Computed values

r2SCAN predicts that Hf3Sc5 [Pmm2] has a shear modulus of 43.8 GPa, a Young's modulus of 110 GPa, a Poisson ratio of 0.25, a density of 6.66 g/cm³, a hydrostatic bulk modulus of 72.9 GPa and a universal anisotropy index of 0.03.

r2SCAN with spin–orbit coupling predicts that IrNi3 [Pmmn] has a magnetic anisotropy constant of 5.68 MJ/m³, a magnetic anisotropy energy of 0.41 meV per magnetic atom, a magnetic anisotropy field of 17 T, a magnetic hardness parameter of 3.10, a bound on the energy product of 147 kJ/m³ and a spin magnetisation of 0.86 T.

r2SCAN predicts that Mg7SiN6 [Ibam] has a bulk modulus of 130 GPa.

r2SCAN predicts that Hf2ZrCoCu2Al3 [Amm2] has an elastic constant (C11) of 200 GPa, an elastic constant (C12) of 110 GPa, an elastic constant (C13) of 120 GPa, an elastic constant (C22) of 232 GPa, an elastic constant (C23) of 90.1 GPa and an elastic constant (C33) of 228 GPa.